Mg3ZnSe4 (I-42m) by DFT-r2SCAN => unit-cell volume 406.1 Å³, number of atoms in the cell 16
ordered Ge0.5Si0.5O2 (#113) by DFT-HSE06 => volume of the conventional unit cell (12 atoms) 101.9 Å³, volume per atom 8.490 Å³
Cs4BiFeO6 (Amm2) by r2SCAN+U => unit cell volume (Z = 2) 509.8 Å³
NaH2N (#8) by DFT-PBEsol => volume of the conventional unit cell (Z = 2) 76.74 Å³
Pd8Mo (#139) by DFT-r2SCAN => unit cell volume (18 atoms) 268.6 Å³, volume per atom 14.92 Å³
Ta2Nb2Cr3 (P3m1) by DFT-PBEsol => volume of the unit cell 105.5 Å³, number of formula units Z 1
rhombohedral barium titanate by DFT-r2SCAN => conventional cell volume (hexagonal axes, 15 atoms) 197.1 Å³, volume per atom 13.14 Å³
orthorhombic lanthanum scandate (#62) by r2SCAN+SOC => volume of the conventional unit cell 266.5 Å³, number of atoms in the cell 20
Be2Zn3Se4Te (R3m) by SevenNet-0 (machine-learned potential) => unit cell volume (hexagonal axes) 666.1 Å³, number of atoms in the cell 30
Cu4HfMg (#216) by DFT-PBEsol => volume of the unit cell 334.3 Å³, number of formula units Z 4, volume per atom 13.93 Å³
In4CuAu (#97) by SCAN+rVV10 => unit cell volume 242.2 Å³, number of formula units Z 2
GaCa2Sr (#123) by DFT-PBEsol => volume of the unit cell (4 atoms) 137.4 Å³